[HSE06 hybrid DFT] Na2Sr3ThS6 [C2/m]: calculated least direct gap = 3.77 eV, calculated band gap with spin-orbit coupling = 3.50 eV, calculated least direct gap with spin-orbit coupling = 3.74 eV